DFT results

With r2SCAN, we obtain for monoclinic RhIr3Si4 (Pm) an elastic tensor component C46 of -1.3 GPa. With r2SCAN, we obtain for orthorhombic ScZr3In (Cmcm) an elastic tensor component C11 of 107 GPa, an elastic tensor component C12 of 75.4 GPa, an elastic tensor component C13 of 71.0 GPa, an elastic tensor component C22 of 112 GPa, an elastic tensor component C23 of 64.6 GPa and an elastic tensor component C33 of 116 GPa. Calculations on Sr4Ir2In3 (C2/m) with r2SCAN yield an elastic tensor component C44 of 31.8 GPa, an elastic tensor component C55 of 14.1 GPa, an elastic tensor component C66 of 31.6 GPa, an elastic tensor component C15 of -1.7 GPa, an elastic tensor component C25 of -6.5 GPa and an elastic tensor component C35 of 4.0 GPa. With r2SCAN+rVV10, we obtain for monoclinic Ag2CdSiTeSe3 (Cm) an elastic tensor component C11 of 78.0 GPa, an elastic tensor component C12 of 31.9 GPa, an elastic tensor component C13 of 43.7 GPa, an elastic tensor component C22 of 67.8 GPa, an elastic tensor component C23 of 40.8 GPa and an elastic tensor component C33 of 60.6 GPa. With r2SCAN, we obtain for orthorhombic Mg2Rh3Ga (Cmmm) an elastic tensor component C11 of 262 GPa, an elastic tensor component C12 of 82.5 GPa, an elastic tensor component C13 of 101 GPa, an elastic tensor component C22 of 266 GPa, an elastic tensor component C23 of 110 GPa and an elastic tensor component C33 of 253 GPa. With r2SCAN+rVV10, we obtain for C14H18BrClN2 (P-1) an elastic tensor component C11 of 20.9 GPa, an elastic tensor component C12 of 12.7 GPa, an elastic tensor component C13 of 8.5 GPa, an elastic tensor component C22 of 14.5 GPa, an elastic tensor component C23 of 7.1 GPa and an elastic tensor component C33 of 19.1 GPa. With r2SCAN+U, we obtain for cubic Cu3MgCr4O12 (Im-3) an elastic tensor component C11 of 379 GPa, an elastic tensor component C12 of 152 GPa and an elastic tensor component C44 of 106 GPa. With r2SCAN, we obtain for orthorhombic Ca3Cu4Si4 (Immm) an elastic tensor component C44 of 44.1 GPa, an elastic tensor component C55 of 56.5 GPa and an elastic tensor component C66 of 62.5 GPa. Calculations on monoclinic TeO2 (C2/c) with r2SCAN+rVV10 yield an elastic tensor component C46 of 0.9 GPa. Calculations on monoclinic VNi3Rh (Cm) with r2SCAN yield an elastic tensor component C11 of 353 GPa, an elastic tensor component C12 of 208 GPa, an elastic tensor component C13 of 153 GPa, an elastic tensor component C22 of 304 GPa, an elastic tensor component C23 of 190 GPa and an elastic tensor component C33 of 343 GPa. Calculations on orthorhombic BaCaPb (Pnma) with r2SCAN yield an elastic tensor component C11 of 50.4 GPa, an elastic tensor component C12 of 14.8 GPa, an elastic tensor component C13 of 16.3 GPa, an elastic tensor component C22 of 54.3 GPa, an elastic tensor component C23 of 20.9 GPa and an elastic tensor component C33 of 41.4 GPa. With r2SCAN, we obtain for monoclinic Y6ZnSe5 (C2/m) an elastic tensor component C46 of 19.9 GPa. With r2SCAN+rVV10 and r2SCAN, we obtain for orthorhombic Ba2ZnP2 (Cmc21) an elastic tensor component C11 of 99.3 GPa, an elastic tensor component C12 of 26.7 GPa, an elastic tensor component C13 of 20.8 GPa, an elastic tensor component C22 of 55.1 GPa, an elastic tensor component C23 of 32.9 GPa and an elastic tensor component C33 of 51.8 GPa. Calculations on orthorhombic Zr3Pd3ZnIn2 (Amm2) with r2SCAN yield an elastic tensor component C11 of 169 GPa, an elastic tensor component C12 of 99.8 GPa, an elastic tensor component C13 of 107 GPa, an elastic tensor component C22 of 211 GPa, an elastic tensor component C23 of 101 GPa and an elastic tensor component C33 of 215 GPa. Calculations on tetragonal K4CdV5O15Cl (P4) with r2SCAN yield an elastic tensor component C11 of 99.5 GPa, an elastic tensor component C12 of 43.1 GPa, an elastic tensor component C13 of 19.7 GPa, an elastic tensor component C33 of 37.0 GPa, an elastic tensor component C44 of 13.7 GPa and an elastic tensor component C66 of 29.0 GPa. Calculations on orthorhombic Ca4SbNTe (Cmcm) with r2SCAN+rVV10 yield an elastic tensor component C44 of 25.6 GPa, an elastic tensor component C55 of 46.8 GPa and an elastic tensor component C66 of 25.3 GPa. With r2SCAN, we obtain for monoclinic Y2GeRuO8 (C2) (remark: elastically unstable) an elastic tensor component C11 of 302 GPa, an elastic tensor component C12 of 90.7 GPa, an elastic tensor component C13 of 110 GPa, an elastic tensor component C22 of 233 GPa, an elastic tensor component C23 of 117 GPa and an elastic tensor component C33 of 285 GPa. Calculations on orthorhombic WPd2 (Immm) with r2SCAN yield an elastic tensor component C11 of 452 GPa, an elastic tensor component C12 of 220 GPa, an elastic tensor component C13 of 118 GPa, an elastic tensor component C22 of 365 GPa, an elastic tensor component C23 of 207 GPa and an elastic tensor component C33 of 454 GPa. Calculations on monoclinic Ti2IrTe6 (C2/m) with r2SCAN+rVV10 yield an elastic tensor component C44 of 18.8 GPa, an elastic tensor component C55 of 21.5 GPa, an elastic tensor component C66 of 15.2 GPa, an elastic tensor component C15 of 5.8 GPa, an elastic tensor component C25 of 0.6 GPa and an elastic tensor component C35 of 16.6 GPa. With r2SCAN+rVV10, we obtain for triclinic C26H32N2 (P-1) an elastic tensor component C44 of 6.3 GPa, an elastic tensor component C55 of 2.2 GPa, an elastic tensor component C66 of 14.4 GPa, an elastic tensor component C14 of -0.5 GPa, an elastic tensor component C15 of 1.3 GPa and an elastic tensor component C16 of -5.5 GPa. Calculations on Cu2InAlSeS3 (P1) with r2SCAN yield an elastic tensor component C45 of 0.5 GPa, an elastic tensor component C46 of 0.7 GPa and an elastic tensor component C56 of 0.2 GPa. With r2SCAN, we obtain for monoclinic CuSO4 (C2/c) an elastic tensor component C44 of 16.2 GPa, an elastic tensor component C55 of 48.0 GPa, an elastic tensor component C66 of 32.4 GPa, an elastic tensor component C15 of -13.4 GPa, an elastic tensor component C25 of 13.5 GPa and an elastic tensor component C35 of -20.1 GPa. With r2SCAN+U, we obtain for mullite-type Bi2Fe4O9 an elastic tensor component C11 of 108 GPa, an elastic tensor component C12 of 67.6 GPa, an elastic tensor component C13 of 59.7 GPa, an elastic tensor component C22 of 141 GPa, an elastic tensor component C23 of 65.3 GPa and an elastic tensor component C33 of 183 GPa. Calculations on hexagonal SmMgPt (P-62m) with r2SCAN yield an elastic tensor component C11 of 112 GPa, an elastic tensor component C12 of 71.3 GPa, an elastic tensor component C13 of 75.3 GPa, an elastic tensor component C33 of 114 GPa and an elastic tensor component C44 of 29.4 GPa.